According to r2SCAN, Y4GeN3 in P63/mmc has a worst-axis resistivity scaling figure of merit ρ0 × λ of 163 ×10⁻¹⁶ Ω m². At the r2SCAN level, cubic Ir7 Ni1 in Fm3̄m shows an average phonon frequency of the Ni atoms of 189 cm^-1 and an average phonon frequency of the Ir atoms of 142 cm^-1. At the r2SCAN level, cubic Ir1 Ni1 P1 in F4̄3m shows a bare conduction-electron plasma energy Ep of 6.00 eV, a lowest plasmon energy of 22.46 eV, a localized surface plasmon resonance quality factor −ε1/ε2 at 633 nm of 0.42, a solar absorptance αs (opaque) of 38 %, a visible transmittance T_vis at a film thickness of 10 nm of 31 % and a mean imaginary dielectric constant ε₂ due to interband transitions at wavelengths of 800 to 2500 nm of 31. According to r2SCAN+rVV10, tetragonal As1 In1 S4 in I4̄ has a convex hull distance ΔE_hull of 84 meV/atom, an E_coh of 3.31 eV/atom and a density ρ of 3.48 g/cc.